DFT results

K2BiNbO6 (Fm-3m, #225) | G0W0 from r²SCAN (with r²SCAN's spin-orbit coupling added) | theoretical least direct gap by G0W0 with spin-orbit coupling: 2.42 eV | theoretical excess of the least direct gap over the band gap by G0W0 with spin-orbit coupling: 0.04 eV
Sc3Rh2Ge3 (Cmcm, #63) | r2SCAN meta-GGA | field gradient Vzz (Rh): 5.34 ×10²¹ V/m² | field gradient's asymmetry (Rh): 0.72
YScF6 (P21/m) | r2SCAN meta-GGA | density: 4.44 g/cm³ | cohesive energy: 6.01 eV/atom
PbCrO(BO3) (Pnma, #62) | r²SCAN+U shifted to the HSE06 gap | refractive index at long wavelengths: 2.09 | electronic permittivity: 4.37 | refractive index at 589 nm: 2.15 | birefringence at long wavelengths: 0.138 | birefringence at 589 nm: 0.162 | Abbe number: 24